| Compound | Theory | Remark | n-type barrier height [eV] | p-type barrier height [eV] |
|---|---|---|---|---|
| film of MgRh on In2AsP (001) | r²SCAN with HSE06 band edges | this method failed its lab check | -0.01 | 0.76 |
| film of monoclinic TaSe3 (001) on cubic CdSe (110) | r²SCAN+rVV10 with HSE06 band edges | this method failed a lab check: a barrier's change between two metals on one substrate | 0.223 | 1.17 |